Compound; Space group; Case; Theory; Remark; RPA energy gain of ferromagnetic over antiparallel alignment [meV per magnetic atom]
SrNi4O8; R-3m; u: 2.0; the RPA on the spins' coupling (on r²SCAN+U's orbitals); -; -5
Fe₆Ni₂O₁₅Te₂; No. 155; -; the RPA on the spins' coupling (on r²SCAN+U's orbitals); -; -188
FeO(OH)·H2O; P21/c; -; the RPA on the spins' coupling (on r²SCAN+U's orbitals); -; -158
BaFe₂O₃(OH)₂·9H₂O; No. 2; -; the RPA on the spins' coupling (on r²SCAN+U's orbitals); -; -252
Br₂Co₄MgO₁₂Te₄; No. 15; -; the RPA on the spins' coupling (on r²SCAN+U's orbitals); too small to rank the orders; -4